Simulation summary

According to DFT-r2SCAN, Ba2H2AtCl (P4mm) (remark: doubtful: the cell and its end members may not have kept one structure) has an energy of mixing from BaHAt and BaHCl in the P4/nmm structure of 26.48 meV/atom.